DFT-r2SCAN predicts that Y4C3 [I-43d] has a bulk modulus of 82 GPa.
DFT-r2SCAN gives the 119Sn Mössbauer spectrum of La2PdSn8 [P4/mmm] a site-averaged isomer shift δ_IS (CaSnO3 or SnO2 reference) of 2.47 mm/s.
DFT-r2SCAN gives Pd2SrF11 [I4/mcm] a local magnetic moment on Pd of 0.18 μ_B.
DFT-r2SCAN predicts that Mg3Rh4Ge [P4/mmm] has a cell volume per atom of 14.2 Å³/atom.
DFT-r2SCAN predicts that NiZr3 [P4/mmm] (remark: metallic, and in good metals electrons carry most of the heat) has a carrier thermal conductivity LσT at 300 K calculated with PBEsol of 17 W/(m·K), a bulk/shear modulus ratio of 2.53, a speed of longitudinal sound waves of 4.96 km/s, a transverse elastic wave velocity v_t of 2.53 km/s, a v_m of 2.83 km/s, a Debye temp. of 313 K and a κ_min of 0.77 W/(m·K).
DFT-r2SCAN gives RhSn2 [I4/mcm] an Im ε_inter at ħω = 3 eV of 15 and an Im ε_inter at ħω = 5 eV of 13.
r²SCAN+rVV10 with HSE06 band edges predicts that substitutional F on the I site (FI) in Tl2Rb3I5 [C2/m] (4i site at (0.2, 0, 0.31), under the growth conditions most favorable for the defect) (remark: further charges may be stable) has an E_form at the VBM (q = 0) of 0.71 eV.
r²SCAN+rVV10 shifted to the HSE06 gap gives LaRb3Cl6 [R-3] a long-wavelength index of refraction of 1.57, a high-frequency dielectric constant ε_∞ of 2.46, a RI at 589 nm of 1.59, a long-wavelength birefringence of 0.000, a Δn at 589 nm of 0.000 and a V_d of 46.